* tetragonal V$_{2}$Rh$_{9}$Cu [P4/mmm]: r²SCAN formation energy -0.28 eV per atom
* cubic Y2O3 [Ia-3], Al on Y's site next to Hf on Y's site: r²SCAN lowest calculated energy vs. the NN pair (charge +1, separation 5.31 Å) 0.19 eV, lowest calculated energy vs. the NN pair (charge +1, separation 5.35 Å) 0.13 eV